DFT results

Task: estimate the r2SCAN result for lithium scandium hafnium sulfide (Li3Sc2HfS6) [C2/m].
Answer: Sc 3d partial density of states at the Fermi level per eV per Sc atom 0.89, Hf 5d partial density of states at the Fermi level per eV per Hf atom 1.03 and S 3p partial density of states at the Fermi level per eV per S atom 0.069

Task: estimate the r2SCAN result for the Mg-Ga-Al compound Mg16GaAl12 [I-43m].
Answer: Ga 4s partial density of states at the Fermi level per eV per Ga atom 0.089, Ga 4p partial density of states at the Fermi level per eV per Ga atom 0.46 and Al 3p partial density of states at the Fermi level per eV per Al atom 0.29

Task: estimate the r2SCAN result for the La-Pd-Ag compound La6Pd5Ag [Immm].
Answer: La 5d partial density of states at the Fermi level per eV per La atom 1.04, La 4f partial density of states at the Fermi level per eV per La atom 0.12, Pd 4d partial density of states at the Fermi level per eV per Pd atom 0.19 and Ag 4d partial density of states at the Fermi level per eV per Ag atom 0.075

Q: What does r2SCAN give for the La-Rh-Ga compound LaRh2Ga9 [P6/mmm]?
A: The La 5d partial density of states at the Fermi level per eV per La atom is 0.92, the La 4f partial density of states at the Fermi level per eV per La atom is 0.26, the Rh 4d partial density of states at the Fermi level per eV per Rh atom is 0.44, the Ga 4s partial density of states at the Fermi level per eV per Ga atom is 0.13 and the Ga 4p partial density of states at the Fermi level per eV per Ga atom is 0.17.

Q: What does r2SCAN give for lanthanum tin selenide (La5Sn3Se) [P6_3/mcm]?
A: The La 5d partial density of states at the Fermi level per eV per La atom is 0.69, the La 4f partial density of states at the Fermi level per eV per La atom is 0.050, the Sn 5s partial density of states at the Fermi level per eV per Sn atom is 0.006, the Sn 5p partial density of states at the Fermi level per eV per Sn atom is 0.087 and the Se 4p partial density of states at the Fermi level per eV per Se atom is 0.031.

Task: estimate the r2SCAN result for lanthanum nickel silicide (La2Ni5Si3) [Ibam].
Answer: La 5d partial density of states at the Fermi level per eV per La atom 0.66, La 4f partial density of states at the Fermi level per eV per La atom 0.074, Ni 3d partial density of states at the Fermi level per eV per Ni atom 0.66 and Si 3p partial density of states at the Fermi level per eV per Si atom 0.52

Task: estimate the r2SCAN result for the Sc-Hf-Zr compound ScHf2Zr4 [R-3m].
Answer: Sc 3d partial density of states at the Fermi level per eV per Sc atom 1.14, Hf 5d partial density of states at the Fermi level per eV per Hf atom 0.51 and Zr 4d partial density of states at the Fermi level per eV per Zr atom 0.85

Q: What does r2SCAN give for the Fe-Ni-Ga compound Fe2NiGa [I4/mmm]?
A: The Fe 3d partial density of states at the Fermi level per eV per Fe atom is 1.16, the Ni 3d partial density of states at the Fermi level per eV per Ni atom is 0.98, the Ga 4s partial density of states at the Fermi level per eV per Ga atom is 0.053 and the Ga 4p partial density of states at the Fermi level per eV per Ga atom is 0.27.